DFT results

| Crystal | Space group | Functional | Result |
|---|---|---|---|
| ThIrSi$_3$ | I4mm | r2SCAN | ħω_p (intraband, unscreened) 3.80 eV; smallest principal Drude plasma energy ħω_p 2.85 eV; energy of the lowest-lying plasmon 17.38 eV; percentage of solar radiation absorbed by an opaque slab 48 %; fraction of daylight transmitted by a 10-nm-thick film 20 %; hyperbolic bandwidth 0.00 eV |
| CaCuZn$_3$ | Cmcm | r2SCAN | ħω_p (intraband, unscreened) 5.09 eV; smallest principal Drude plasma energy ħω_p 4.80 eV; energy of the lowest-lying plasmon 12.18 eV; Q$_{LSP}$ (−ε′/ε″) at 633 nm 0.62; percentage of solar radiation absorbed by an opaque slab 29 %; fraction of daylight transmitted by a 10-nm-thick film 26 % |
| HfZrSb | P4/nmm | r2SCAN | ħω_p (intraband, unscreened) 4.04 eV; smallest principal Drude plasma energy ħω_p 2.49 eV; energy of the lowest-lying plasmon 17.65 eV; percentage of solar radiation absorbed by an opaque slab 45 %; fraction of daylight transmitted by a 10-nm-thick film 24 %; hyperbolic bandwidth 0.00 eV |
| PdAu$_4$Zn$_3$ | I4/mmm | r2SCAN | ħω_p (intraband, unscreened) 7.05 eV; smallest principal Drude plasma energy ħω_p 5.92 eV; Q$_{LSP}$ (−ε′/ε″) at 633 nm 1.3; percentage of solar radiation absorbed by an opaque slab 25 %; fraction of daylight transmitted by a 10-nm-thick film 34 %; hyperbolic bandwidth 0.00 eV |
| Pt$_3$In | I4/mmm | r2SCAN | ħω_p (intraband, unscreened) 2.89 eV; energy of the lowest-lying plasmon 22.29 eV; Q$_{LSP}$ (−ε′/ε″) at 633 nm 0.27; percentage of solar radiation absorbed by an opaque slab 37 %; fraction of daylight transmitted by a 10-nm-thick film 18 %; hyperbolic bandwidth 0.00 eV |
| Ca$_4$In$_3$Al | P4/mmm | r2SCAN | ħω_p (intraband, unscreened) 5.89 eV; smallest principal Drude plasma energy ħω_p 5.59 eV; energy of the lowest-lying plasmon 10.84 eV; Q$_{LSP}$ (−ε′/ε″) at 633 nm 0.76; percentage of solar radiation absorbed by an opaque slab 33 %; fraction of daylight transmitted by a 10-nm-thick film 36 % |
| Sr$_2$NiZn$_7$ | P-4m2 | r2SCAN | ħω_p (intraband, unscreened) 5.24 eV; smallest principal Drude plasma energy ħω_p 3.83 eV; energy of the lowest-lying plasmon 10.92 eV; Q$_{LSP}$ (−ε′/ε″) at 633 nm 0.93; percentage of solar radiation absorbed by an opaque slab 28 %; fraction of daylight transmitted by a 10-nm-thick film 31 % |
| hcp Eu | P6$_3$/mmc | r2SCAN | ħω_p (intraband, unscreened) 1.66 eV; smallest principal Drude plasma energy ħω_p 1.25 eV; energy of the lowest-lying plasmon 4.87 eV; transparency bandwidth above the plasmon resonance 0.00 eV; Q$_{LSP}$ (−ε′/ε″) at 633 nm 0.12; percentage of solar radiation absorbed by an opaque slab 48 % |
| Ca$_3$Ir$_2$Si$_3$ | Cmcm | r2SCAN | ħω_p (intraband, unscreened) 3.29 eV; smallest principal Drude plasma energy ħω_p 1.79 eV; energy of the lowest-lying plasmon 14.94 eV; percentage of solar radiation absorbed by an opaque slab 45 %; fraction of daylight transmitted by a 10-nm-thick film 38 %; hyperbolic bandwidth 0.00 eV |
| SrAgAu | P-6m2 | r2SCAN | ħω_p (intraband, unscreened) 5.03 eV; smallest principal Drude plasma energy ħω_p 3.97 eV; energy of the lowest-lying plasmon 7.91 eV; Q$_{LSP}$ (−ε′/ε″) at 633 nm 0.44; percentage of solar radiation absorbed by an opaque slab 39 %; fraction of daylight transmitted by a 10-nm-thick film 35 % |
| Pd$_4$PtAu$_3$ | I4/mmm | r2SCAN | ħω_p (intraband, unscreened) 5.65 eV; smallest principal Drude plasma energy ħω_p 5.34 eV; Q$_{LSP}$ (−ε′/ε″) at 633 nm 0.63; percentage of solar radiation absorbed by an opaque slab 30 %; fraction of daylight transmitted by a 10-nm-thick film 25 %; hyperbolic bandwidth 0.00 eV |
| LaFeGe$_3$ | I4mm | r2SCAN | ħω_p (intraband, unscreened) 3.35 eV; energy of the lowest-lying plasmon 15.62 eV; percentage of solar radiation absorbed by an opaque slab 44 %; fraction of daylight transmitted by a 10-nm-thick film 18 %; hyperbolic bandwidth 0.00 eV; average interband ε₂ between 800 and 2500 nm 32 |
| Sc$_2$MgPt$_4$Al | P4/mmm | r2SCAN | ħω_p (intraband, unscreened) 6.21 eV; smallest principal Drude plasma energy ħω_p 2.43 eV; energy of the lowest-lying plasmon 12.67 eV; Q$_{LSP}$ (−ε′/ε″) at 633 nm 0.80; percentage of solar radiation absorbed by an opaque slab 31 %; fraction of daylight transmitted by a 10-nm-thick film 40 % |
| LaPTe | P2$_1$/m | r2SCAN+rVV10 | ħω_p (intraband, unscreened) 1.76 eV; smallest principal Drude plasma energy ħω_p 1.14 eV; energy of the lowest-lying plasmon 14.97 eV; percentage of solar radiation absorbed by an opaque slab 64 %; fraction of daylight transmitted by a 10-nm-thick film 43 %; hyperbolic bandwidth 0.00 eV |
| RbCuScSe$_3$ | Cmcm | r2SCAN+rVV10 | ħω_p (intraband, unscreened) 2.05 eV; smallest principal Drude plasma energy ħω_p 0.74 eV; energy of the lowest-lying plasmon 14.34 eV; percentage of solar radiation absorbed by an opaque slab 71 %; fraction of daylight transmitted by a 10-nm-thick film 81 %; hyperbolic bandwidth 0.66 eV |
| BaSrSb2As2 | Pm | r2SCAN+rVV10 | ħω_p (intraband, unscreened) 2.77 eV; smallest principal Drude plasma energy ħω_p 1.07 eV; energy of the lowest-lying plasmon 12.39 eV; Q$_{LSP}$ (−ε′/ε″) at 633 nm 0.21; percentage of solar radiation absorbed by an opaque slab 54 %; fraction of daylight transmitted by a 10-nm-thick film 39 % |
| ZnGaAl$_5$ | P4/mmm | r2SCAN | ħω_p (intraband, unscreened) 9.75 eV; smallest principal Drude plasma energy ħω_p 8.92 eV; energy of the lowest-lying plasmon 14.68 eV; Q$_{LSP}$ (−ε′/ε″) at 633 nm 1.0; percentage of solar radiation absorbed by an opaque slab 14 %; fraction of daylight transmitted by a 10-nm-thick film 8 % |
| NbPd14Sb | P4/mmm | r2SCAN | ħω_p (intraband, unscreened) 3.38 eV; smallest principal Drude plasma energy ħω_p 3.01 eV; Q$_{LSP}$ (−ε′/ε″) at 633 nm 0.39; percentage of solar radiation absorbed by an opaque slab 32 %; fraction of daylight transmitted by a 10-nm-thick film 17 %; hyperbolic bandwidth 0.00 eV |
| CaMg6Zn2 | P4/mmm | r2SCAN | ħω_p (intraband, unscreened) 6.85 eV; smallest principal Drude plasma energy ħω_p 6.67 eV; energy of the lowest-lying plasmon 11.10 eV; Q$_{LSP}$ (−ε′/ε″) at 633 nm 1.5; percentage of solar radiation absorbed by an opaque slab 16 %; fraction of daylight transmitted by a 10-nm-thick film 23 % |
| NbAg4Zn5 | P4/mmm | r2SCAN | ħω_p (intraband, unscreened) 6.58 eV; smallest principal Drude plasma energy ħω_p 5.55 eV; energy of the lowest-lying plasmon 11.76 eV; Q$_{LSP}$ (−ε′/ε″) at 633 nm 0.45; percentage of solar radiation absorbed by an opaque slab 27 %; fraction of daylight transmitted by a 10-nm-thick film 23 % |
| YScAs | I4/mmm | r2SCAN | ħω_p (intraband, unscreened) 2.98 eV; smallest principal Drude plasma energy ħω_p 2.22 eV; energy of the lowest-lying plasmon 15.99 eV; percentage of solar radiation absorbed by an opaque slab 58 %; fraction of daylight transmitted by a 10-nm-thick film 48 %; hyperbolic bandwidth 0.00 eV |
| Ca$_3$Rh$_2$Ga$_4$ | C2/m | r2SCAN | ħω_p (intraband, unscreened) 3.14 eV; smallest principal Drude plasma energy ħω_p 2.30 eV; energy of the lowest-lying plasmon 12.40 eV; Q$_{LSP}$ (−ε′/ε″) at 633 nm 0.28; percentage of solar radiation absorbed by an opaque slab 41 %; fraction of daylight transmitted by a 10-nm-thick film 29 % |
| Sr$_2$NiZn$_3$ | Pmm2 | r2SCAN | ħω_p (intraband, unscreened) 5.08 eV; smallest principal Drude plasma energy ħω_p 4.33 eV; energy of the lowest-lying plasmon 5.28 eV; Q$_{LSP}$ (−ε′/ε″) at 633 nm 0.94; percentage of solar radiation absorbed by an opaque slab 31 %; fraction of daylight transmitted by a 10-nm-thick film 38 % |
| CaZrNbIr2 | I-4m2 | r2SCAN | ħω_p (intraband, unscreened) 3.41 eV; smallest principal Drude plasma energy ħω_p 3.33 eV; energy of the lowest-lying plasmon 13.02 eV; percentage of solar radiation absorbed by an opaque slab 51 %; fraction of daylight transmitted by a 10-nm-thick film 36 %; hyperbolic bandwidth 0.00 eV |
| Sr$_2$Cu$_2$Au | C2/m | r2SCAN | ħω_p (intraband, unscreened) 3.48 eV; smallest principal Drude plasma energy ħω_p 3.20 eV; energy of the lowest-lying plasmon 6.36 eV; Q$_{LSP}$ (−ε′/ε″) at 633 nm 0.50; percentage of solar radiation absorbed by an opaque slab 40 %; fraction of daylight transmitted by a 10-nm-thick film 41 % |
| Ba2Cu5Si4 | C2/m | r2SCAN | ħω_p (intraband, unscreened) 3.21 eV; smallest principal Drude plasma energy ħω_p 2.71 eV; energy of the lowest-lying plasmon 12.28 eV; percentage of solar radiation absorbed by an opaque slab 50 %; fraction of daylight transmitted by a 10-nm-thick film 31 %; hyperbolic bandwidth 0.00 eV |
| Eu$_3$Ga$_8$ | Immm | r2SCAN | ħω_p (intraband, unscreened) 3.27 eV; smallest principal Drude plasma energy ħω_p 1.87 eV; energy of the lowest-lying plasmon 13.04 eV; percentage of solar radiation absorbed by an opaque slab 45 %; fraction of daylight transmitted by a 10-nm-thick film 22 %; hyperbolic bandwidth 0.00 eV |
| YPd$_4$Au$_2$ | I4/mmm | r2SCAN | ħω_p (intraband, unscreened) 4.21 eV; smallest principal Drude plasma energy ħω_p 3.94 eV; Q$_{LSP}$ (−ε′/ε″) at 633 nm 0.20; percentage of solar radiation absorbed by an opaque slab 39 %; fraction of daylight transmitted by a 10-nm-thick film 27 %; hyperbolic bandwidth 0.00 eV |
| CuSc6Se5 | C2/m | r2SCAN | ħω_p (intraband, unscreened) 2.49 eV; smallest principal Drude plasma energy ħω_p 2.40 eV; energy of the lowest-lying plasmon 17.85 eV; Q$_{LSP}$ (−ε′/ε″) at 633 nm 0.03; percentage of solar radiation absorbed by an opaque slab 57 %; fraction of daylight transmitted by a 10-nm-thick film 54 % |
| SrCaRh$_2$N$_2$ | P-4m2 | r2SCAN | ħω_p (intraband, unscreened) 5.17 eV; smallest principal Drude plasma energy ħω_p 2.26 eV; energy of the lowest-lying plasmon 10.78 eV; Q$_{LSP}$ (−ε′/ε″) at 633 nm 0.65; percentage of solar radiation absorbed by an opaque slab 42 % |
| Y$_3$Pt$_{12}$Ga | P4/mmm | r2SCAN | ħω_p (intraband, unscreened) 3.61 eV; smallest principal Drude plasma energy ħω_p 2.47 eV; energy of the lowest-lying plasmon 13.01 eV; percentage of solar radiation absorbed by an opaque slab 43 %; fraction of daylight transmitted by a 10-nm-thick film 14 %; hyperbolic bandwidth 0.00 eV |
| NpCo$_2$ | R3m | r2SCAN | ħω_p (intraband, unscreened) 1.23 eV; energy of the lowest-lying plasmon 11.10 eV; percentage of solar radiation absorbed by an opaque slab 38 %; fraction of daylight transmitted by a 10-nm-thick film 15 %; hyperbolic bandwidth 0.00 eV; average interband ε₂ between 800 and 2500 nm 60 |